DFT results

AsTi [P63/mmc, #194] was studied in PET-MAD-S 1.6 (machine-learned potential), where its conventional cell volume equals 138.4 Å³, its number of atoms in the cell equals 8 and its volume per atom equals 17.30 Å³.